| crystal | symmetry | theory | remark | result |
|---|---|---|---|---|
| Sn2Sb2Te5 | P-3m1 | r²SCAN with spin–orbit coupling | The undoped crystal's own electrons and holes change the coefficient by 10 μV/K or more up to 10¹⁸ per cm³ at 300 K, up to 10¹⁹ at 600 K and up to 10²⁰ at 900 K, and the second set's often at heavier doping and lower temperature too. Those values hang on the gap, and on giving electrons and holes the same relaxation time. r2SCAN usually makes a gap too narrow. HSE06 gives these bands a gap of 0.15 eV | undoped thermopower S at room temperature with relaxation time inversely proportional to the DOS 31 uV/K; undoped thermopower S at 600 K with relaxation time inversely proportional to the DOS 24 uV/K |
| SrCd2As2 | P-3m1 | HSE06 with spin–orbit coupling | - | undoped thermopower S at 600 K with relaxation time inversely proportional to the DOS -698 uV/K; undoped thermopower S at 900 K with relaxation time inversely proportional to the DOS -468 uV/K |
| La4N2SSe2 | C2/m | HSE06 with spin–orbit coupling | - | undoped thermopower S at 900 K with relaxation time inversely proportional to the DOS 206 uV/K |
| calcium phosphide Ca3P4 | Fdd2 | HSE06 with spin–orbit coupling | - | undoped thermopower S at 900 K with relaxation time inversely proportional to the DOS -676 uV/K |
| sodium tin phosphide NaSnP | P63mc | HSE06 with spin–orbit coupling | - | undoped thermopower S at 600 K with relaxation time inversely proportional to the DOS -493 uV/K; undoped thermopower S at 900 K with relaxation time inversely proportional to the DOS -264 uV/K |
| AsCu3SSe3 | Cm | r²SCAN with spin–orbit coupling | The undoped crystal's own electrons and holes change the coefficient by 10 μV/K or more up to 10²¹ per cm³ at 300 K, up to 10²¹ at 600 K and up to 10²¹ at 900 K, and the second set's often at heavier doping and lower temperature too. Those values hang on the overlap, and on giving electrons and holes the same relaxation time. r2SCAN can close a real gap. HSE06 gives these bands no gap | undoped thermopower S at room temperature with relaxation time inversely proportional to the DOS 19 uV/K; undoped thermopower S at 600 K with relaxation time inversely proportional to the DOS 22 uV/K; undoped thermopower S at 900 K with relaxation time inversely proportional to the DOS 22 uV/K |
| IrSe2 | Pnma | r²SCAN with spin–orbit coupling | The undoped crystal's own electrons and holes change the coefficient by 10 μV/K or more up to 10²¹ per cm³ at 300 K, up to 10²¹ at 600 K and up to 10²¹ at 900 K, and the second set's often at heavier doping and lower temperature too. Those values hang on the overlap, and on giving electrons and holes the same relaxation time. r2SCAN can close a real gap. HSE06 gives these bands no gap | undoped thermopower S at room temperature with relaxation time inversely proportional to the DOS 19 uV/K; undoped thermopower S at 600 K with relaxation time inversely proportional to the DOS 8 uV/K; undoped thermopower S at 900 K with relaxation time inversely proportional to the DOS 0 uV/K |
| lithium copper oxide LiCuO | I4/mmm | r²SCAN with spin–orbit coupling | The undoped crystal's own electrons and holes change the coefficient by 10 μV/K or more up to 10¹⁸ per cm³ at 900 K, and the second set's often at heavier doping and lower temperature too. Those values hang on the gap, and on giving electrons and holes the same relaxation time. r2SCAN usually makes a gap too narrow. HSE06 gives these bands a gap of 2.29 eV | undoped thermopower S at 900 K with relaxation time inversely proportional to the DOS -849 uV/K |
| tetragonal Si2Sr | - | r²SCAN with spin–orbit coupling | The undoped crystal's own electrons and holes change the coefficient by 10 μV/K or more up to 10²¹ per cm³ at 300 K, up to 10²¹ at 600 K and up to 10²¹ at 900 K, and the second set's often at heavier doping and lower temperature too. Those values, of which some even have their sign reversed, hang on the overlap, and on giving electrons and holes the same relaxation time. r2SCAN can close a real gap. HSE06 gives these bands no gap | undoped thermopower S at room temperature with relaxation time inversely proportional to the DOS -3 uV/K; undoped thermopower S at 600 K with relaxation time inversely proportional to the DOS -7 uV/K; undoped thermopower S at 900 K with relaxation time inversely proportional to the DOS -12 uV/K |
| Rb2AgVS4 | Fddd | r²SCAN with spin–orbit coupling | - | undoped thermopower S at 900 K with relaxation time inversely proportional to the DOS 832 uV/K |
| CaRu2P2 | I4/mmm | r²SCAN with spin–orbit coupling | The undoped crystal's own electrons and holes change the coefficient by 10 μV/K or more up to 10²¹ per cm³ at 300 K, up to 10²¹ at 600 K and up to 10²¹ at 900 K, and the second set's often at heavier doping and lower temperature too. Those values, of which some even have their sign reversed, hang on the overlap, and on giving electrons and holes the same relaxation time. r2SCAN can close a real gap. HSE06 gives these bands no gap | undoped thermopower S at room temperature with relaxation time inversely proportional to the DOS -2 uV/K; undoped thermopower S at 600 K with relaxation time inversely proportional to the DOS -4 uV/K; undoped thermopower S at 900 K with relaxation time inversely proportional to the DOS -7 uV/K |
| FeSi-type GeRu | - | HSE06 with spin–orbit coupling | - | undoped thermopower S at room temperature with relaxation time inversely proportional to the DOS 624 uV/K; undoped thermopower S at 600 K with relaxation time inversely proportional to the DOS 316 uV/K; undoped thermopower S at 900 K with relaxation time inversely proportional to the DOS 226 uV/K |